| Formula | Space group | Theory | Result |
|---|---|---|---|
| CdTe | - | BLYP | volume of the conventional unit cell (8 atoms) 311.0 Å³ |
| HfMnRuRh | F-43m, #216 | GGA-PBEsol | unit-cell volume (Z = 4) 240.0 Å³ |
| CdSnAsP | I212121, #24 | GGA-PBEsol | conventional cell volume 421.3 Å³; number of atoms in the cell 16; volume per atom 26.33 Å³ |
| PtCdPb | P-42m, #111 | SevenNet-l3i5 (machine-learned potential) | conventional cell volume 296.5 Å³; number of formula units Z 4; volume per atom 24.71 Å³ |
| MgCdZr8N12 | P2/m, #10 | r²SCAN | unit-cell volume 289.3 Å³; number of atoms in the cell 22 |
| Mg13Zn4O17 | I4/m, #87 | HSE | unit cell volume 639.2 Å³; number of formula units Z 2 |
| Ag2AuCu5 | Cmmm | PET-MAD-S 1.6 (machine-learned potential) | cell volume (Z = 2) 220.7 Å³ |
| Ga4AlP2As3 | R3m | PET-OMat-S (machine-learned potential) | unit cell volume (hexagonal axes, 30 atoms) 677.0 Å³; volume per atom 22.57 Å³ |
| LaCu2Sn2 | P4/nmm, #129 | r²SCAN | unit cell volume (Z = 2) 214.8 Å³; volume per atom 21.48 Å³ |
| Ca2Al2Se5 | Ima2, #46 | r2SCAN+D4 | unit cell volume (Z = 4) 872.2 Å³ |
| Li2YInBr6 | R3, #146 | r2SCAN+rVV10 | conventional cell volume (hexagonal axes) 859.2 Å³; number of formula units Z 3 |
| calcite-type GaBO3 | - | LDA | unit-cell volume (hexagonal axes) 255.0 Å³; number of atoms in the cell 30; volume per atom 8.499 Å³ |
| ScNiCuAl | F-43m, #216 | GGA-PBEsol | unit cell volume 222.2 Å³; number of formula units Z 4 |
| BaRhSi | P4/nmm, #129 | r2SCAN+rVV10 | volume of the conventional unit cell (Z = 2) 167.6 Å³ |
| dhcp Pd | P63/mmc, #194 | r²SCAN | conventional cell volume 60.00 Å³; number of atoms in the cell 4 |
| BaSn | Cmcm, #63 | r²SCAN | unit-cell volume 319.6 Å³; number of atoms in the cell 8 |
| TaF5 | P4/n, #85 | PET-MAD-S 1.6+D3(BJ) (machine-learned potential) | unit-cell volume (Z = 2) 163.7 Å³; volume per atom 13.64 Å³ |
| SrLaZnTaO6 | F-43m, #216 | PBEsol+U | unit-cell volume 506.2 Å³; number of atoms in the cell 40 |
| Ca2AgAu4Ga3 | P-4m2, #115 | r²SCAN | cell volume (Z = 1) 206.7 Å³; volume per atom 20.67 Å³ |
| ScAl3O6 | R-3, #148 | LDA | cell volume (hexagonal axes) 286.1 Å³; number of atoms in the cell 30 |
| Mg2ZnO3 | P-6m2, #187 | r²SCAN | unit cell volume (12 atoms) 133.0 Å³; volume per atom 11.08 Å³ |
| GaS | R3m, #160 | r²SCAN | unit cell volume (hexagonal axes, Z = 6) 270.7 Å³ |
| YSc5In2N8 | R3m, #160 | GGA-PBE | conventional cell volume (hexagonal axes) 588.8 Å³; number of formula units Z 3 |
| TaCo2Ag | P4/mmm, #123 | GGA-PBEsol | cell volume 52.65 Å³; number of formula units Z 1; volume per atom 13.16 Å³ |